Computed values

crystal; space group; method; remark; result
BaPt2P3; P21/c; HSE06 + spin-orbit coupling; -; "σ3/τ (undoped, 300 K) 0.00017 ×10¹⁸ per Ω m s; σ3/τ (undoped, 600 K) 0.038 ×10¹⁸ per Ω m s; σ3/τ (undoped, 900 K) 0.31 ×10¹⁸ per Ω m s"
Cu2HgGeSe2S2; C2, #5; r2SCAN + spin-orbit coupling; The undoped crystal's own electrons and holes change the coefficient by 10 μV/K or more up to 10¹⁹ per cm³ at 300 K, up to 10²⁰ at 600 K and up to 10²⁰ at 900 K, and the second set's often at heavier doping and lower temperature too. Those values, of which some even have their sign reversed, hang on the gap, and on giving electrons and holes the same relaxation time. r2SCAN usually makes a gap too narrow. HSE06 gives these bands a gap of 0.74 eV; "intrinsic conductivity normalised by the scattering time τ along the axis of highest σ at 300 K 0.35 ×10¹⁸ per Ω m s; intrinsic conductivity normalised by the scattering time τ along the axis of highest σ at 600 K 1.4 ×10¹⁸ per Ω m s; intrinsic conductivity normalised by the scattering time τ along the axis of highest σ at 900 K 2.9 ×10¹⁸ per Ω m s; relaxation-time-normalized conductivity at 300 K (undoped, second-highest principal value) 0.24 ×10¹⁸ per Ω m s; relaxation-time-normalized conductivity at 600 K (undoped, second-highest principal value) 1.1 ×10¹⁸ per Ω m s; relaxation-time-normalized conductivity at 900 K (undoped, second-highest principal value) 2.6 ×10¹⁸ per Ω m s"
lithium arsenide (LiAs); P2_1/c, #14; r2SCAN + spin-orbit coupling; The undoped crystal's own electrons and holes change the coefficient by 10 μV/K or more up to 10¹⁹ per cm³ at 900 K, and the second set's often at heavier doping and lower temperature too. Those values hang on the gap, and on giving electrons and holes the same relaxation time. r2SCAN usually makes a gap too narrow. HSE06 gives these bands a gap of 0.98 eV; "intrinsic conductivity normalised by the scattering time τ along the axis of highest σ at 600 K 0.010 ×10¹⁸ per Ω m s; intrinsic conductivity normalised by the scattering time τ along the axis of highest σ at 900 K 0.18 ×10¹⁸ per Ω m s; relaxation-time-normalized conductivity at 600 K (undoped, second-highest principal value) 0.0090 ×10¹⁸ per Ω m s; relaxation-time-normalized conductivity at 900 K (undoped, second-highest principal value) 0.16 ×10¹⁸ per Ω m s; σ3/τ (undoped, 600 K) 0.0035 ×10¹⁸ per Ω m s; σ3/τ (undoped, 900 K) 0.071 ×10¹⁸ per Ω m s"
Bi4GeTe6S; P-3m1, #164; r2SCAN + spin-orbit coupling; The undoped crystal's own electrons and holes change the coefficient by 10 μV/K or more up to 10¹⁹ per cm³ at 300 K, up to 10²⁰ at 600 K and up to 10²⁰ at 900 K, and the second set's often at heavier doping and lower temperature too. Those values, of which some even have their sign reversed, hang on the gap, and on giving electrons and holes the same relaxation time. r2SCAN can close a real gap. HSE06 gives these bands a gap of 0.06 eV; "intrinsic σ/τ at 300 K 0.51 ×10¹⁸ per Ω m s; intrinsic σ/τ at 600 K 1.7 ×10¹⁸ per Ω m s; intrinsic σ/τ at 900 K 3.4 ×10¹⁸ per Ω m s"
cesium phosphide (Cs2P3); Fmmm, #69; r2SCAN + spin-orbit coupling; The undoped crystal's own electrons and holes change the coefficient by 10 μV/K or more up to 10¹⁸ per cm³ at 900 K, and the second set's often at heavier doping and lower temperature too. Those values hang on the gap, and on giving electrons and holes the same relaxation time. r2SCAN usually makes a gap too narrow. HSE06 gives these bands a gap of 1.37 eV; "intrinsic σ/τ at 600 K 0.00018 ×10¹⁸ per Ω m s; intrinsic σ/τ at 900 K 0.010 ×10¹⁸ per Ω m s"
Cu2ZnGeSe4; I-4; HSE06 + spin-orbit coupling; -; "intrinsic σ/τ at 600 K 0.00021 ×10¹⁸ per Ω m s; intrinsic σ/τ at 900 K 0.011 ×10¹⁸ per Ω m s"
LaMg3Bi3 intermetallic; R-3, #148; HSE06 + spin-orbit coupling; -; "intrinsic σ/τ at 300 K 0.00046 ×10¹⁸ per Ω m s; intrinsic σ/τ at 600 K 0.12 ×10¹⁸ per Ω m s; intrinsic σ/τ at 900 K 0.88 ×10¹⁸ per Ω m s"
manganese aluminum silicide (MnAlSi); Pnma, #62; r2SCAN + spin-orbit coupling; The undoped crystal's own electrons and holes change the coefficient by 10 μV/K or more up to 10¹⁸ per cm³ at 600 K and up to 10¹⁹ at 900 K, and the second set's often at heavier doping and lower temperature too. Those values, of which some even have their sign reversed, hang on the gap, and on giving electrons and holes the same relaxation time; "intrinsic σ/τ at 600 K 0.0064 ×10¹⁸ per Ω m s; intrinsic σ/τ at 900 K 0.16 ×10¹⁸ per Ω m s"
barium silicide (BaSi); Cmcm, #63; HSE06 + spin-orbit coupling; -; "a-axis electrical conductivity per relaxation time σ/τ of the undoped material at 300 K 38 ×10¹⁸ per Ω m s; a-axis electrical conductivity per relaxation time σ/τ of the undoped material at 600 K 41 ×10¹⁸ per Ω m s; a-axis electrical conductivity per relaxation time σ/τ of the undoped material at 900 K 45 ×10¹⁸ per Ω m s; conductivity-to-relaxation-time ratio (undoped, b direction, 300 K) 25 ×10¹⁸ per Ω m s; conductivity-to-relaxation-time ratio (undoped, b direction, 600 K) 25 ×10¹⁸ per Ω m s; conductivity-to-relaxation-time ratio (undoped, b direction, 900 K) 27 ×10¹⁸ per Ω m s"
Sr2Sb2O2Se3; C2/m, #12; HSE06 + spin-orbit coupling; -; "intrinsic conductivity normalised by the scattering time τ along the axis of highest σ at 600 K 0.00018 ×10¹⁸ per Ω m s; intrinsic conductivity normalised by the scattering time τ along the axis of highest σ at 900 K 0.013 ×10¹⁸ per Ω m s; relaxation-time-normalized conductivity at 600 K (undoped, second-highest principal value) 0.00015 ×10¹⁸ per Ω m s; relaxation-time-normalized conductivity at 900 K (undoped, second-highest principal value) 0.012 ×10¹⁸ per Ω m s; σ3/τ (undoped, 600 K) 1.6e-05 ×10¹⁸ per Ω m s; σ3/τ (undoped, 900 K) 0.0012 ×10¹⁸ per Ω m s"
Ag6Te2Se; C2/m, #12; HSE06 + spin-orbit coupling; -; "intrinsic σ/τ at 300 K 0.23 ×10¹⁸ per Ω m s; intrinsic σ/τ at 600 K 1.2 ×10¹⁸ per Ω m s; intrinsic σ/τ at 900 K 2.7 ×10¹⁸ per Ω m s"
Ba2ZnSbP; P2_1/m, #11; HSE06 + spin-orbit coupling; -; "intrinsic σ/τ at 600 K 0.0011 ×10¹⁸ per Ω m s; intrinsic σ/τ at 900 K 0.039 ×10¹⁸ per Ω m s"
ThGa2 intermetallic; P6/mmm, #191; r2SCAN + spin-orbit coupling; The undoped crystal's own electrons and holes change the coefficient by 10 μV/K or more up to 10²¹ per cm³ at 300 K, up to 10²¹ at 600 K and up to 10²¹ at 900 K, and the second set's often at heavier doping and lower temperature too. Those values, of which some even have their sign reversed, hang on the overlap, and on giving electrons and holes the same relaxation time. r2SCAN can close a real gap; "intrinsic σ/τ at 300 K 140 ×10¹⁸ per Ω m s; intrinsic σ/τ at 600 K 140 ×10¹⁸ per Ω m s; intrinsic σ/τ at 900 K 150 ×10¹⁸ per Ω m s"
mercury cadmium oxide (HgCd2O3); Imm2, #44; r2SCAN + spin-orbit coupling; The undoped crystal's own electrons and holes change the coefficient by 10 μV/K or more up to 10²⁰ per cm³ at 300 K, up to 10²⁰ at 600 K and up to 10²¹ at 900 K, and the second set's often at heavier doping and lower temperature too. Those values, of which some even have their sign reversed, hang on the gap, and on giving electrons and holes the same relaxation time. r2SCAN usually makes a gap too narrow. HSE06 gives these bands a gap of 0.29 eV; "a-axis electrical conductivity per relaxation time σ/τ of the undoped material at 300 K 0.90 ×10¹⁸ per Ω m s; a-axis electrical conductivity per relaxation time σ/τ of the undoped material at 600 K 3.5 ×10¹⁸ per Ω m s; a-axis electrical conductivity per relaxation time σ/τ of the undoped material at 900 K 6.9 ×10¹⁸ per Ω m s; conductivity-to-relaxation-time ratio (undoped, b direction, 300 K) 0.90 ×10¹⁸ per Ω m s; conductivity-to-relaxation-time ratio (undoped, b direction, 600 K) 3.5 ×10¹⁸ per Ω m s; conductivity-to-relaxation-time ratio (undoped, b direction, 900 K) 6.7 ×10¹⁸ per Ω m s"
cadmium indium selenide (CdIn2Se4); I-42m, #121; HSE06 + spin-orbit coupling; -; intrinsic σ/τ at 900 K 0.00028 ×10¹⁸ per Ω m s
Sr5Bi2Te2S6; P-3m1, #164; HSE06 + spin-orbit coupling; -; "a-axis electrical conductivity per relaxation time σ/τ of the undoped material at 300 K 1.7e-05 ×10¹⁸ per Ω m s; a-axis electrical conductivity per relaxation time σ/τ of the undoped material at 600 K 0.012 ×10¹⁸ per Ω m s; a-axis electrical conductivity per relaxation time σ/τ of the undoped material at 900 K 0.12 ×10¹⁸ per Ω m s"